[r²SCAN] MoPt6Zn (P4/mmm): field gradient's asymmetry (Mo) = 0.00, field gradient Vzz (Zn) = 0.95 ×10²¹ V/m², field gradient's asymmetry (Zn) = 0.00